First-principles data

- BaBiInS4 in Pnma: r²SCAN+rVV10 unit cell volume (28 atoms) 705.9 Å³
- Na2Mo6O17 in Immm: DFT (r2SCAN) cell volume (Z = 2) 618.5 Å³, volume per atom 12.37 Å³
- BiTlF6 in R-3: DFT (r2SCAN) (remark: doubtful: it relaxed to a cell whose proportions differ from the given one's by over 8%) cell volume (hexagonal axes, 24 atoms) 418.7 Å³
- LiGeCl3 in R-3: DFT (r2SCAN) conventional cell volume (hexagonal axes, 30 atoms) 738.3 Å³
- InSnI3 in C2/m: DFT (PBEsol) conventional cell volume (20 atoms) 779.2 Å³
- Al3B2P3As2 in R3m: MACE-MPA-0 (machine-learned potential) volume of the unit cell (hexagonal axes, 30 atoms) 541.7 Å³
- PbTiSe3 in P4mm: MACE-MPA-0 (machine-learned potential) unit-cell volume 144.1 Å³, number of formula units Z 1, volume per atom 28.82 Å³
- aluminium (Al) in P6/mmm: hybrid DFT (HSE06) unit cell volume (3 atoms) 50.95 Å³, volume per atom 16.98 Å³
- CaMgCu in Pbcm: MACE-MPA-0 (machine-learned potential) cell volume V 282.2 Å³, number of atoms in the cell 12
- TiPdPb in F-43m: SOGGA11-X unit-cell volume 245.3 Å³, number of atoms in the cell 12
- NbPdGa in P6_3/mmc: hybrid DFT (HSE06) volume of the unit cell 93.75 Å³, number of atoms in the cell 6
- Ba2GaTaO6 in R-3m: DFT (r2SCAN) unit cell volume (hexagonal axes, Z = 6) 832.8 Å³
- Mn4Fe3Ni in I4/mmm: rVV10 unit cell volume (16 atoms) 185.7 Å³
- As4S5 in P21/m: rev-vdW-DF2 cell volume V (Z = 2) 443.6 Å³, volume per atom 24.64 Å³
- Ta3AuAl2C in Fd-3m: DFT (r2SCAN) unit cell volume 1658 Å³, number of formula units Z 16
- AgInSn in F-43m: PET-OMAD-S (machine-learned potential) unit cell volume (Z = 4) 302.9 Å³